DFT results

| compound | space group | method | lightness (L*) | CIELAB a* | CIE b* | chroma C* |
|---|---|---|---|---|---|---|
| NbPt5Al4 | Pmmm | r2SCAN | 79 | 3 | 8 | 9 |
| RbHg2 | Imma | r2SCAN | 52 | 5 | -21 | 22 |
| Sc2Ga5Al | #55 | r2SCAN | 87 | -3 | -1 | 3 |
| TcO2F | #74 | r2SCAN | 82 | -13 | 45 | 47 |